DFT results

Ag₂Mn₃V₃O₁₂ (C2/c, no. 15)
functional: r²SCAN+U shifted to the HSE06 gap
computed energy difference ΔE (absorption onset minus band gap): 0.05 eV
direct optical absorption onset E_onset at 10 μm⁻¹: 1.50 eV
direct optical absorption coefficient α at λ = 589 nm: 5.2 per μm
ideal solar conversion efficiency of a 0.5 micron thick PV cell without phonon-assisted absorption: 31.1 %

LaYIrO₆ (P-31c, no. 163)
functional: r²SCAN shifted to the HSE06 gap
computed energy difference ΔE (absorption onset minus band gap): 0.30 eV
direct optical absorption onset E_onset at 10 μm⁻¹: 2.28 eV
direct optical absorption coefficient α at λ = 589 nm: 0.68 per μm
ideal solar conversion efficiency of a 0.5 micron thick PV cell without phonon-assisted absorption: 18.1 %

AuSCl (P-1)
functional: r²SCAN+rVV10 shifted to the HSE06 gap
computed energy difference ΔE (absorption onset minus band gap): 0.28 eV
direct optical absorption onset E_onset at 10 μm⁻¹: 1.65 eV
direct optical absorption coefficient α at λ = 589 nm: 27 per μm
ideal solar conversion efficiency of a 0.5 micron thick PV cell without phonon-assisted absorption: 24.0 %

CuUCl₆ (C2/m, no. 12)
functional: r²SCAN+rVV10 shifted to the HSE06 gap
computed energy difference ΔE (absorption onset minus band gap): 0.16 eV
direct optical absorption onset E_onset at 10 μm⁻¹: 1.81 eV
ideal solar conversion efficiency of a 0.5 micron thick PV cell without phonon-assisted absorption: 25.4 %